Calculated properties

compound	symmetry	method	remark	result
CdGePBi	I2₁2₁2₁, #24	BEEF-vdW	-	cell volume (16 atoms) 473.2 Å³
Pb₂K₁₇	P4/mmm, #123	DFT (r2SCAN)	-	unit cell volume (19 atoms) 1333 Å³; volume per atom 70.15 Å³
marcasite-type CoSb₂	-	SevenNet-l3i5 (machine-learned potential)	doubtful: it relaxed to a cell whose proportions differ from the given one's by over 8%	cell volume V (Z = 2) 124.7 Å³
Co₃Mn₂La	P6/mmm, #191	DFT (PBEsol)	-	unit cell volume (Z = 1) 84.67 Å³; volume per atom 14.11 Å³